{"formula": "AgBi2F8", "sg": "C2/m", "case": "at 15 GPa", "xc": "PBEsol", "volume [Å3/atom]": 11.4}
{"formula": "matlockite-type BaClF", "sg": "P4/nmm", "case": "holes", "xc": "HSE06 with spin–orbit coupling", "Seebeck coefficient at 600 K and a carrier concentration of 1e+18 cm⁻³ [uV/K]": 783, "Seebeck coefficient at 600 K and a carrier concentration of 1e+19 cm⁻³ [uV/K]": 585, "Seebeck coefficient at 600 K and a carrier concentration of 1e+20 cm⁻³ [uV/K]": 389, "Seebeck coefficient at 600 K and a carrier concentration of 1e+21 cm⁻³ [uV/K]": 206}
{"formula": "Sc3Mn2Ag", "sg": "P4/mmm", "xc": "PBEsol", "softest optical mode frequency at q = 0 (negative if unstable) [cm-1]": 86.99}
{"formula": "Na2TbDyTe4", "sg": "P2/m", "xc": "HSE06", "remark": "4f levels left out", "computed band gap Eg [eV]": 1.75}